DFT results

[HISS] CoAl₄ (No. 166): volume of the conventional unit cell (hexagonal axes, 15 atoms) = 224.4 Å³
[GFN1-xTB (tight binding)] In3Ga2P5 (R3m): volume of the conventional unit cell (hexagonal axes) = 738.3 Å³, number of formula units Z = 3